{"compound": "GaZn2Au4Sr2", "space_group": "I4/mmm, No. 139", "method": "r²SCAN", "unscreened plasma energy of free electrons [eV]": 6.12, "plasmonic quality −ε1/ε2 at 633 nm": 0.94, "sunlight absorbed by an opaque piece [%]": 28, "daylight through a 10 nm film [%]": 40, "width of hyperbolic range [eV]": 0.00}
{"compound": "LaAl2Ge2", "space_group": "P-3m1", "method": "r²SCAN", "unscreened plasma energy of free electrons [eV]": 4.37, "least unscreened plasma energy over polarisations [eV]": 1.93, "lowest plasmon [eV]": 14.45, "interband onset [eV]": 0.34, "sunlight absorbed by an opaque piece [%]": 52, "daylight through a 10 nm film [%]": 26}
{"compound": "Sc5HfAl4", "space_group": "P4/mmm", "method": "r²SCAN", "unscreened plasma energy of free electrons [eV]": 3.10, "least unscreened plasma energy over polarisations [eV]": 1.59, "lowest plasmon [eV]": 14.63, "plasmonic quality −ε1/ε2 at 633 nm": 0.03, "sunlight absorbed by an opaque piece [%]": 44, "daylight through a 10 nm film [%]": 21}
{"compound": "Ti4GeSiN2", "space_group": "P-6m2", "method": "r²SCAN", "unscreened plasma energy of free electrons [eV]": 5.02, "least unscreened plasma energy over polarisations [eV]": 2.99, "lowest plasmon [eV]": 16.30, "sunlight absorbed by an opaque piece [%]": 41, "daylight through a 10 nm film [%]": 22, "width of hyperbolic range [eV]": 0.00}
{"compound": "IrRuFeNb", "space_group": "Pmmm, No. 47", "method": "r²SCAN", "unscreened plasma energy of free electrons [eV]": 4.67, "least unscreened plasma energy over polarisations [eV]": 4.39, "sunlight absorbed by an opaque piece [%]": 37, "daylight through a 10 nm film [%]": 10, "width of hyperbolic range [eV]": 0.00, "mean interband ε2 from 800 to 2500 nm": 47}
{"compound": "Pd12La", "space_group": "I4/mmm, No. 139", "method": "r²SCAN", "unscreened plasma energy of free electrons [eV]": 3.27, "least unscreened plasma energy over polarisations [eV]": 2.92, "lowest plasmon [eV]": 8.52, "plasmonic quality −ε1/ε2 at 633 nm": 0.31, "sunlight absorbed by an opaque piece [%]": 35, "daylight through a 10 nm film [%]": 23}
{"compound": "In2Y", "space_group": "I4_1/amd, No. 141", "method": "r²SCAN", "unscreened plasma energy of free electrons [eV]": 3.38, "least unscreened plasma energy over polarisations [eV]": 2.36, "lowest plasmon [eV]": 12.28, "plasmonic quality −ε1/ε2 at 633 nm": 0.37, "sunlight absorbed by an opaque piece [%]": 35, "daylight through a 10 nm film [%]": 20}
{"compound": "CaY2Zn2", "space_group": "P4/mbm", "method": "r²SCAN", "unscreened plasma energy of free electrons [eV]": 2.36, "least unscreened plasma energy over polarisations [eV]": 1.26, "lowest plasmon [eV]": 12.16, "plasmonic quality −ε1/ε2 at 633 nm": 0.67, "sunlight absorbed by an opaque piece [%]": 39, "daylight through a 10 nm film [%]": 41}